Simulation summary

- Sc$_2$ZrNbGe$_2$ (P$\bar{4}$m2, #115): r2SCAN unit cell volume 119.6 Å³, number of formula units Z 1, volume per atom 19.94 Å³
- CrMo3C2N2 (P3m1): HISS+SOC unit-cell volume 74.61 Å³, number of formula units Z 1